formula  space group  method  result
ordered Sn<sub>0.5</sub>Ge<sub>0.5</sub>O  Cmc2<sub>1</sub>  rev-vdW-DF2  unit cell volume 264.1 Å³; number of atoms in the cell 16; volume per atom 16.51 Å³
ordered Ga<sub>0.5</sub>Al<sub>1.5</sub>BSb<sub>3</sub>  P3m1  DFT (r2SCAN)  unit cell volume (12 atoms) 306.3 Å³
LiNbO3-type ZnTiO<sub>3</sub>  R3c  CAM-B3LYP  unit cell volume (hexagonal axes, 30 atoms) 308.5 Å³; volume per atom 10.28 Å³
γ-CuTi-type ZrAg  -  r2SCAN-L  unit cell volume 80.88 Å³; number of formula units Z 2
In<sub>2</sub>AlBSb<sub>2</sub>As<sub>2</sub>  Cmm2  DFT-PBE  unit cell volume (16 atoms) 423.4 Å³; volume per atom 26.46 Å³
Pt<sub>2</sub>Pd<sub>3</sub>Si<sub>4</sub>  P3m1  PBEsol+SOC  unit cell volume 142.5 Å³; number of atoms in the cell 9; volume per atom 15.84 Å³
Cs<sub>3</sub>Ag<sub>2</sub>HP<sub>4</sub>O<sub>14</sub>  P-1  DFT (r2SCAN)  unit cell volume (Z = 1) 408.7 Å³
BaPtGe  P2<sub>1</sub>3  PET-OMat-S (machine-learned potential)  unit cell volume 323.6 Å³; number of atoms in the cell 12
NbMo  P2/m  DFT-PBE  unit cell volume (6 atoms) 101.8 Å³
Zr<sub>4</sub>Ti<sub>2</sub>NbBi  Amm2  DFT-PBEsol  unit cell volume 327.1 Å³; number of atoms in the cell 16; volume per atom 20.44 Å³
CaZnHf2O6  R-3  DFT (r2SCAN)  unit cell volume (hexagonal axes, 60 atoms) 748.8 Å³
Nb<sub>6</sub>CuAs<sub>2</sub>  P-62m  hybrid DFT (HSE06)  unit cell volume (9 atoms) 149.0 Å³
Sr6Lu17AuO32  Pm  hybrid DFT (HSE06)  unit cell volume 773.9 Å³; number of formula units Z 1; volume per atom 13.82 Å³
TiZn<sub>2</sub> Laves phase  -  DFT (r2SCAN)  unit cell volume 177.0 Å³; number of atoms in the cell 12
Ti<sub>2</sub>TaRh  P4/mmm  LAK  unit cell volume 66.86 Å³; number of atoms in the cell 4
V3AuCu  I4mm  DFT (LDA)  unit cell volume (Z = 2) 130.7 Å³
ZrPtNiGa  P-6m2  r2SCAN+SOC  unit cell volume 127.0 Å³; number of formula units Z 2
SrCaGa  Pnma  DFT (r2SCAN)  unit cell volume (12 atoms) 397.8 Å³; volume per atom 33.15 Å³
Au<sub>5</sub>Cu  P4/mmm  r2SCAN+D4+SOC  unit cell volume 97.25 Å³; number of atoms in the cell 6
Tl<sub>2</sub>Ti<sub>2</sub>O<sub>7</sub>  C2/m  PBEsol+U  unit cell volume 329.0 Å³; number of formula units Z 2
MgSc<sub>2</sub>Te<sub>4</sub>  C2/m  r2SCAN+rVV10  unit cell volume (14 atoms) 402.4 Å³; volume per atom 28.74 Å³
NiCu<sub>2</sub>  Cmcm  r2SCAN+rVV10  unit cell volume (12 atoms) 131.1 Å³
La<sub>3</sub>Co<sub>3</sub>Sb  P6<sub>3</sub>/m  SevenNet-0 (machine-learned potential)  unit cell volume (14 atoms) 351.3 Å³
W<sub>3</sub>O  P-31c  PET-OMAD-S (machine-learned potential)  unit cell volume (Z = 4) 213.9 Å³
wilkmanite (Ni<sub>3</sub>Se<sub>4</sub>)  C2/m  PW91  unit cell volume (Z = 2) 241.9 Å³; volume per atom 17.28 Å³
CdSnZnO3  Pmm2  MACE-MPA-0 (machine-learned potential)  unit cell volume (Z = 2) 215.1 Å³
A15 V<sub>3</sub>Sb  -  DFT-PBEsol  unit cell volume 115.5 Å³; number of formula units Z 2
cubic TiBr<sub>4</sub>  -  rev-vdW-DF2  unit cell volume (40 atoms) 1381 Å³
Hf<sub>3</sub>AlB<sub>8</sub>  P6/mmm  DFT (r2SCAN)  unit cell volume 114.7 Å³; number of atoms in the cell 12; volume per atom 9.560 Å³
Sc5RuPd4  P4/mmm  DFT-PBEsol  unit cell volume 170.8 Å³; number of formula units Z 1
SnAs  Pm-3m  DFT (r2SCAN)  unit cell volume (Z = 1) 45.28 Å³
PtFe  R-3m  DFT-PBEsol  unit cell volume (hexagonal axes, 6 atoms) 81.53 Å³